DFT results

According to DFT (r2SCAN), Zr₄MnN₂ (space group Cmcm) has a rigidity modulus of 106 GPa, a Young's modulus (Y) of 257 GPa, a negative ratio of transverse to axial strain of 0.21, a density ρ of 6.85 g/cm³, a bulk modulus of elasticity of 148 GPa and an elastic anisotropy index Aᵁ of 0.05.
According to DFT (r2SCAN), Ti₂Ga₂Al (space group P4/m) has a rigidity modulus of 82.9 GPa, a Young's modulus (Y) of 202 GPa, a negative ratio of transverse to axial strain of 0.22, a density ρ of 5.60 g/cm³, a bulk modulus of elasticity of 120 GPa and an elastic anisotropy index Aᵁ of 0.30.
According to DFT (r2SCAN), CuIrSiS₄ (space group Imma) has a rigidity modulus of 68.1 GPa, a Young's modulus (Y) of 171 GPa, a negative ratio of transverse to axial strain of 0.26, a density ρ of 5.88 g/cm³, a bulk modulus of elasticity of 118 GPa and an elastic anisotropy index Aᵁ of 0.21.
At the DFT (r2SCAN) level, TiWP2 (space group P-3m1) shows a rigidity modulus of 129 GPa and a Young's modulus (Y) of 315 GPa.
At the DFT (r2SCAN) level, ZnNi₅Se₈ (space group F4̄3m) shows a rigidity modulus of 29.9 GPa, a Young's modulus (Y) of 80.1 GPa, a negative ratio of transverse to axial strain of 0.34, a density ρ of 6.34 g/cm³, a bulk modulus of elasticity of 82.3 GPa and an elastic anisotropy index Aᵁ of 0.21.
At the r²SCAN+rVV10 level, Ba₄RhCuZn₂ (space group P6̄m2) shows a rigidity modulus of 5.5 GPa, a Young's modulus (Y) of 15.1 GPa, a negative ratio of transverse to axial strain of 0.37, a density ρ of 4.82 g/cm³, a bulk modulus of elasticity of 17.5 GPa and an elastic anisotropy index Aᵁ of 3.0.
At the DFT (r2SCAN) level, α-trilithium antimonide shows a rigidity modulus of 25.8 GPa, a Young's modulus (Y) of 59.9 GPa, a negative ratio of transverse to axial strain of 0.16, a density ρ of 3.00 g/cm³, a bulk modulus of elasticity of 29.4 GPa and an elastic anisotropy index Aᵁ of 0.62. In experiments on it, the density is 2.96 g/cm³ (α, Na3As type, high-temperature modification).
According to DFT (r2SCAN), Y₂NiIr₃ (space group R3̄m) has a rigidity modulus of 79.2 GPa, a Young's modulus (Y) of 209 GPa, a negative ratio of transverse to axial strain of 0.32, a density ρ of 13.2 g/cm³, a bulk modulus of elasticity of 192 GPa and an elastic anisotropy index Aᵁ of 0.27.
According to DFT (r2SCAN), ZrRuSi (space group Pnma) has a rigidity modulus of 90.7 GPa, a Young's modulus (Y) of 235 GPa, a negative ratio of transverse to axial strain of 0.30, a density ρ of 7.57 g/cm³, a bulk modulus of elasticity of 192 GPa and an elastic anisotropy index Aᵁ of 0.65.
According to r²SCAN+rVV10, Ag₂InSnS₄ (space group Pmn2₁) has a rigidity modulus of 11.8 GPa, a Young's modulus (Y) of 32.9 GPa, a negative ratio of transverse to axial strain of 0.39, a density ρ of 4.87 g/cm³, a bulk modulus of elasticity of 47.6 GPa and an elastic anisotropy index Aᵁ of 0.68.
According to DFT (r2SCAN), GeSi₂O₆ (space group C2/c) has a rigidity modulus of 25 GPa and a Young's modulus (Y) of 57 GPa.
According to DFT (r2SCAN), Zr₆AgIn (space group Pm3̄) has a rigidity modulus of 53.6 GPa, a Young's modulus (Y) of 137 GPa, a negative ratio of transverse to axial strain of 0.28, a density ρ of 7.33 g/cm³, a bulk modulus of elasticity of 103 GPa and an elastic anisotropy index Aᵁ of 0.34.
According to r²SCAN+U, Sm₂NiMnO₆ (space group P2₁/c) has a rigidity modulus of 87.4 GPa, a Young's modulus (Y) of 227 GPa, a negative ratio of transverse to axial strain of 0.30, a density ρ of 7.55 g/cm³, a bulk modulus of elasticity of 185 GPa and an elastic anisotropy index Aᵁ of 0.28.
According to DFT (r2SCAN), Ni2VTe2 (space group P4mm) has a rigidity modulus of 39 GPa and a Young's modulus (Y) of 99 GPa.
At the DFT (r2SCAN) level, Rb₃Nb(O₂)₄ (rubidium tetraperoxoniobate) (space group I4̄2m) shows a rigidity modulus of 16 GPa and a Young's modulus (Y) of 41 GPa.
According to DFT (r2SCAN), Ga₇WSi₈O₂₈ (space group P1) has a rigidity modulus of 67 GPa and a Young's modulus (Y) of 171 GPa.